According to r2SCAN, Ni substituting for Ir (site 1 of 3) in Y2Ir4CoSi3 [P-4m2] (1 in 16) has a cell length a of 4.064 angstrom, a cell length c of 9.956 angstrom, an average bond length at the dopant site (4 nearest neighbors) of 2.398 angstrom and a relative change in mean atomic volume of -0.502 %.

According to HSE06+D3, orthorhombic diindium tritelluride (In2Te3) [No. 36] ((001) biaxial strain, ε = +0.5%) has a cell length a of 4.402 angstrom, a b-axis length of 21.92 angstrom, a cell length c of 7.132 angstrom, a crystallographic density Dx of 5.910 g/cm³, an average nearest-neighbour interatomic distance of 2.807 angstrom and a min. Te–1NN distance of 2.746 angstrom. Experiment gives unstrained In2Te3 (F-43m) a density of 5.798 g/cm³ (X-ray).

According to r2SCAN, Si substituting for Ge in V6GeSb [Pm-3] (1 in 4) has a cell length a of 4.819 angstrom, an average bond length at the dopant site (12 nearest neighbors) of 2.642 angstrom and a relative change in mean atomic volume of -0.408 %.

According to PBEsol, triclinic HSbSr [No. 1] has a cell length a of 5.100 angstrom, a b-axis length of 5.100 angstrom, a cell length c of 6.407 angstrom, a crystallographic density Dx of 4.789 g/cm³, an average nearest-neighbour interatomic distance of 2.174 angstrom and an average nearest-neighbor distance around Sr (CN = 2) of 2.802 angstrom.

According to r²SCAN+D3(BJ), a sheet of SnAsSe3 (two layers, parallel, Se over Se) has a cell length a of 3.837 angstrom, an average nearest-neighbour interatomic distance of 2.699 angstrom, a geometric thickness (center to center of the outermost atoms) of 16.84 angstrom and a center-to-center interlayer distance of 10.21 angstrom.

At the r2SCAN level, orthorhombic Ba-Zn compound BaZn5 [No. 63] shows a cell length a of 10.78 angstrom, a b-axis length of 8.290 angstrom and a cell length c of 5.272 angstrom.

According to PBEsol, Cl substituting for O (site 4 of 4) in BaSnTi2O6 [P4mm] (1 in 24) has a cell length a of 3.885 angstrom, a cell length c of 8.698 angstrom, a mean separation between the doped site and its nearest neighbour (NN) of 2.325 angstrom and a relative change in mean atomic volume of 3.144 %.

At the r2SCAN level, InGaP2 [P3m1] shows a cell length a of 4.000 angstrom, a cell length c of 6.621 angstrom, a crystallographic density Dx of 4.461 g/cm³, an average nearest-neighbour interatomic distance of 2.413 angstrom, a min. Ga–1NN distance of 2.362 angstrom and a maximum distance from Ga to its first-shell neighbors of 2.426 angstrom.